K<sub>4</sub>HI<sub>3</sub> (Pm-3m) by PET-OMAD-S (machine-learned potential) → unit-cell volume (Z = 1) 321.8 Å³
Ta5NbN6 (P-62m) by PBEsol → volume of the conventional unit cell 134.8 Å³, number of formula units Z 1
AgI (F-43m) by r2SCAN → unit cell volume 284.4 Å³, number of atoms in the cell 8
Mg<sub>4</sub>SnZnO<sub>6</sub> (P2/m) by PBEsol → unit cell volume 127.0 Å³, number of formula units Z 1, volume per atom 10.58 Å³
Ti2TaRh6Pt3 (Pmm2) by LDA → conventional cell volume (Z = 1) 167.0 Å³, volume per atom 13.92 Å³
CdZn<sub>3</sub>O<sub>4</sub> (P4/mmm) by PBEsol → unit cell volume 85.10 Å³, number of formula units Z 1
Cs<sub>3</sub>Nb<sub>2</sub>AsSe<sub>11</sub> (Cc) by RPBE → unit cell volume (68 atoms) 2670 Å³
Ca<sub>2</sub>CoO<sub>3</sub> (P-3m1) by r2SCAN+rVV10 → volume of the conventional unit cell (6 atoms) 71.44 Å³
Hf<sub>10</sub>Ga<sub>6</sub>C (P-31m) by PET-OMat-S (machine-learned potential) → unit cell volume (Z = 1) 316.2 Å³, volume per atom 18.60 Å³
In<sub>5</sub>Ga<sub>2</sub>Sb<sub>7</sub> (R3m) by PBEsol → unit cell volume (hexagonal axes, Z = 3) 1383 Å³
FeSi-type ruthenium monosilicide by LAK → unit-cell volume (Z = 4) 106.5 Å³
ruthenium diselenide (C2/m) by r2SCAN+rVV10 → volume of the conventional unit cell (12 atoms) 247.2 Å³